Calculated properties

[r²SCAN] FeIr5In4 (space group No. 123): plasma energy = 3.88 eV, RMS Fermi velocity = 4.93 ×10⁵ m/s, figure of merit ρ_0λ = 17.9 ×10⁻¹⁶ Ω m², smallest principal plasma frequency = 2.54 eV, largest principal value of ω_p = 4.39 eV, ρ × λ (best axis) = 14.2 ×10⁻¹⁶ Ω m²
[r²SCAN] ScRuSi (space group No. 62): plasma energy = 3.27 eV, RMS Fermi velocity = 2.79 ×10⁵ m/s, figure of merit ρ_0λ = 13.7 ×10⁻¹⁶ Ω m², smallest principal plasma frequency = 2.35 eV, largest principal value of ω_p = 4.04 eV, ρ × λ (best axis) = 9.70 ×10⁻¹⁶ Ω m²